* Nb13Rh3 (Amm2): DFT-r2SCAN density of states at the Fermi level 0.75 per eV per atom